Calculated properties

Calculations on the (112) face of Y₃Au₇Si₄ in #12 (slab: large) with r²SCAN yield an E_ads(O) from r2SCAN of -1.29 eV.